With Tersoff (force field), we obtain for GeSi7 (space group Cm) (-2.4% biaxial strain in the (001) plane, other dimensions held) a lowest optical phonon at the zone centre (negative if imaginary) of 138.6 cm⁻¹. With r2SCAN meta-GGA, we obtain for ordered Si₀.₅Sn₀.₂₅Ge₀.₂₅ (space group Cc) (uniaxial strain ∥ [001]: -2%) a lowest optical phonon at the zone centre (negative if imaginary) of 78.08 cm⁻¹. Calculations on ordered Al₀.₂₅Ga₀.₇₅P (space group P3m1) with PET-OMat-S (machine-learned potential) yield a lowest optical phonon at the zone centre (negative if imaginary) of 62.30 cm⁻¹. Calculations on L12 Fe₃Ga (+2% biaxial strain parallel to (001), zero out-of-plane strain) with PET-OMat-S (machine-learned potential) yield a lowest optical phonon at the zone centre (negative if imaginary) of 169.7 cm⁻¹. Calculations on CuSi (space group Immm) (at a pressure of 2.5 GPa) with GGA-PBEsol yield a lowest optical phonon at the zone centre (negative if imaginary) of 95.71 cm⁻¹. Calculations on ordered Cd₀.₂Zn₀.₈Se₀.₈Te₀.₂ (space group Imm2) (at a pressure of 1.5 GPa) with MACE-MPA-0+D3(BJ) (machine-learned potential) yield a lowest optical phonon at the zone centre (negative if imaginary) of 19.15 cm⁻¹. Calculations on ordered Sn₀.₅Ge₀.₂₅Si₀.₂₅ (space group P3m1) with GGA-PBEsol yield a lowest optical phonon at the zone centre (negative if imaginary) of 29.20 cm⁻¹. Calculations on LiAlO2 (space group Pna21) with r2SCAN meta-GGA yield a lowest optical phonon at the zone centre (negative if imaginary) of 198.9 cm⁻¹. With HSE06 hybrid DFT, we obtain for MoP (space group P6̄m2) (biaxially strained by -3% in the (112̄0) plane) a lowest optical phonon at the zone centre (negative if imaginary) of 446.1 cm⁻¹. With r2SCAN meta-GGA, we obtain for CdMg₂STe₂ (space group C222) a lowest optical phonon at the zone centre (negative if imaginary) of 24.99 cm⁻¹. Calculations on L10 FePd (space group P4/mmm) with EAM (force field) yield a lowest optical phonon at the zone centre (negative if imaginary) of 170.3 cm⁻¹. With Stillinger-Weber (force field), we obtain for ordered Cd₀.₆Zn₀.₄S₀.₈Se₀.₂ (space group R3m) a lowest optical phonon at the zone centre (negative if imaginary) of 47.43 cm⁻¹. With MACE-MPA-0+D3(BJ) (machine-learned potential), we obtain for In2Ga3P3As2 (space group R3m) a lowest optical phonon at the zone centre (negative if imaginary) of 38.17 cm⁻¹. Calculations on TaMn4Ru (space group F-43m) (+2% biaxial strain in the (111) plane) with GGA-PBEsol yield a lowest optical phonon at the zone centre (negative if imaginary) of 93.16 cm⁻¹. Calculations on MgZr₆Sn (space group P6̄m2) with PET-OMAD-S (machine-learned potential) yield a lowest optical phonon at the zone centre (negative if imaginary) of 84.62 cm⁻¹. Calculations on hexagonal perovskite Ba₅Ta₄O₁₅ (+3% biaxial strain parallel to (0001), zero out-of-plane strain) with GGA-PBEsol yield a lowest optical phonon at the zone centre (negative if imaginary) of 33.36 cm⁻¹, a mean electronic relative permittivity of 4.760, a long-wavelength refractive index (mean over directions) of 2.182 and a birefringence (extraordinary less ordinary index) of -0.140. Calculations on CaZn₂GaAl (space group I4̄m2) with PET-OMAD-S (machine-learned potential) yield a lowest optical phonon at the zone centre (negative if imaginary) of 107.6 cm⁻¹. Calculations on CdO (space group Fm-3m) (+2.4% biaxial strain in the (001) plane) with r2SCAN meta-GGA yield a lowest optical phonon at the zone centre (negative if imaginary) of 198.2 cm⁻¹. Calculations on Mg₂CdZn₃S₆ (space group P3m1) with MACE-MPA-0+D3(BJ) (machine-learned potential) yield a lowest optical phonon at the zone centre (negative if imaginary) of 26.36 cm⁻¹. Calculations on ordered Mg₀.₂Zn₀.₈S (space group R3m) with GGA-PBEsol yield a lowest optical phonon at the zone centre (negative if imaginary) of 44.22 cm⁻¹, a mean electronic relative permittivity of 5.641, a mean lattice thermal conductivity at 300 K of 18.78 W/(m K), a lattice thermal conductivity across the c axis at 300 K of 21.45 W/(m K), a mean lattice thermal conductivity at 300 K with a single isotope of each element of 19.91 W/(m K) and a long-wavelength refractive index (mean over directions) of 2.375. Calculations on LaCuSb (space group P63/mmc) with GGA-PBEsol yield a lowest optical phonon at the zone centre (negative if imaginary) of 48.24 cm⁻¹. With GGA-PBEsol, we obtain for LaCo₂SnSi (space group I4mm) a lowest optical phonon at the zone centre (negative if imaginary) of 126.5 cm⁻¹. With GGA-PBEsol, we obtain for Sn2PbSi5 (space group P-42m) (-1.5% uniaxial strain along [001]) a lowest optical phonon at the zone centre (negative if imaginary) of 50.04 cm⁻¹. Calculations on SrPbN₂ (space group I4̄2d) with WC yield a lowest optical phonon at the zone centre (negative if imaginary) of 99.78 cm⁻¹.